Calculated properties

W5Si3 (110) on GaPO4 (10-12) / r2SCAN+rVV10 with HSE06 band edges (remark: this method failed a lab check: a barrier's change between two metals on one substrate) / n-type barrier height 2.59 eV / p-type barrier height 4.13 eV